At the AM05 level, Ag2CuIn2 (space group I4mm, tetragonal) shows a DOS within ~0.2 eV of EF of 0.277 states/eV per atom.
At the r2SCAN+U level, Ba2CoTaO6 (space group Immm, orthorhombic) (remark: has imaginary modes) shows a most negative phonon frequency of -530 cm⁻¹ and a max. phonon frequency of 781 cm⁻¹.
According to r2SCAN with HSE06 band edges, a substitutional Cr impurity at the C site in Si2(CN2)N2 (space group Aea2, orthorhombic) has a (+2/+1) defect level above the top of the valence band of 0.57 eV, a (+2/+1) defect level below the bottom of the conduction band of 5.20 eV, a (+1/0) defect level above the top of the valence band of 1.99 eV, a (+1/0) defect level below the bottom of the conduction band of 3.78 eV, a (0/-1) defect level above the top of the valence band of 3.66 eV and a (0/-1) defect level below the bottom of the conduction band of 2.11 eV.
At the r2SCAN+rVV10 level, C17H15NO5 (space group P-1, triclinic) shows an energy above the hull (EAH) of 440 meV per atom, an E_coh of 4.91 eV/atom and a density of 1.51 g cm⁻³.
According to DFT (r2SCAN), NbMnNi2 (space group I4/mmm, tetragonal) has an elastic constant C12 of 144.7 GPa, an elastic constant C13 of 141.4 GPa, an elastic constant C33 of 309.4 GPa, an elastic constant C44 of 112.1 GPa, a maximum local spin moment of 3.046 μ_B and a Poisson's ratio (Voigt–Reuss–Hill average) of 0.311.
At the r2SCAN+rVV10 level, In3AsSe3 (space group Pmn21) shows a mh* along a of 0.39 m_0 and a mh* along c of 2.1 m_0.
According to HSE06+BSE, ordered Cs1.5Rb0.5N3Br (space group P4, tetragonal) has an EB of the lowest-lying direct exciton of 2.517 eV and an index of refraction n at a wavelength of 589 nm accounting for electron-hole attraction of 1.811.
At the DFT (r2SCAN) level, SrCaN2 (space group C2/m) shows a splitting between the top valence band and the next same-spin band of 0.10 eV.
According to DFT (r2SCAN), La2Ni3Ge (space group P-6m2, hexagonal) has a ΔEf of -0.50 eV/atom.
At the r2SCAN shifted to the HSE06 gap level, Y4N2Se2S (space group C2/m, monoclinic) shows a static refractive index n(0) of 2.43, a high-frequency dielectric constant ε∞ of 5.92, an optical constant n at 589 nm of 2.58, a birefringence Δn at long wavelengths of 0.058, a refractive-index anisotropy at 589 nm of 0.086 and an optical absorption edge at 1 μm⁻¹ (direct transitions only) of 3.06 eV.
According to r2SCAN+rVV10, R-3m SrCN2(01-12) on P63/mmc LiO(11-20) has a work of separation (WoS) of 1.39 J/m^2, a smallest cross-interface atomic separation of 1.90 angstrom and a potential step due to the interface dipole of 0.34 eV.
According to r2SCAN+rVV10 with HSE06 band edges, Cmcm SrSn(010) on C2/c SrGeO3(100), fit 3 (remark: this method failed a lab check: a barrier's change between two metals on one substrate) has an n-type SBH of 0.172 eV and a p-type SBH of 5.10 eV.
According to r2SCAN+U, La3UO7 (space group Cmcm, orthorhombic) has an electron effective mass along c of 1.8 m_0.
At the r2SCAN with HSE06 band edges level, a Mg-on-Sn antisite defect in MgBeSn2P4 (space group I-4, tetragonal) (2d site at (0, 0.5, 0.75)) (remark: further charges may be stable) shows a N_unpaired (q = -1) of 1 and a N_unpaired (q = -2) of 0.00.
According to r2SCAN+rVV10, BiMoO3 (space group P-1, triclinic) has a calculated smallest direct gap of 0.56 eV.
At the DFT (r2SCAN) level, SrMnNiAs2 (space group I-4m2, tetragonal) shows a shortest Mn–As distance of 2.42 angstrom, a shortest Ni–As distance of 2.42 angstrom and a shortest Sr–As distance of 3.32 angstrom.
At the DFT (r2SCAN) level, Ti5Au2C3 (space group R-3m, rhombohedral) shows a plasma frequency ωp of 3.05 eV, a root-mean-square Fermi velocity of 2.54 ×10⁵ m/s, an electrical resistivity times electron MFP of 15.6 ×10⁻¹⁶ Ω m², a minimum plasma frequency of 2.67 eV, a maximum Drude plasma frequency of 3.23 eV and a resistivity × MFP along the best axis of 14.0 ×10⁻¹⁶ Ω m².
According to r2SCAN+rVV10, Tl2LaCeSe4 (space group P2/m) has a splitting between the top valence band and the next same-spin band of 0.60 eV and a ΔE to VB top of opposite spin of 0.59 eV.
According to hybrid DFT (HSE06), La4FeOS6 (space group Cm, monoclinic) has a calculated smallest direct gap of 1.95 eV.
At the DFT-PBEsol level, MnIrSi3 (space group Pbcn, orthorhombic) shows a compression modulus of 216 GPa.
According to DFT (r2SCAN), Sc2MnCo2 (space group Immm, orthorhombic) has a magnetisation μ0M of 0.60 T and a spin polarisation at the Fermi level of -39 %.
At the DFT (r2SCAN) level, Ti6MoCo5 (space group Immm) shows a compression modulus of 160 GPa.
At the r2SCAN+rVV10 with HSE06 band edges level, a substitutional Mg impurity at the Al site in defect chalcopyrite ZnAl2Te4 (2b lattice site, (x, y, z) = (0, 0, 0.5), growth limit where this defect forms most easily) shows a midgap formation energy of 0.15 eV.
At the optB88-vdW level, hexagonal close-packed Tm (remark: 4f moments left out) shows a total magnetic moment per atom of 0.00 μB/atom. In the lab, Tm (P63/mmc) shows a saturation moment per atom of 7.14 μB (extrapolated to 0 K).